Calculated properties

Calculations on WNi3 [I4/mmm] (at 5 GPa) with MACE-MPA-0 (machine-learned potential) yield a lowest optical phonon frequency at Γ (imaginary shown as negative) of 147.5 cm-1.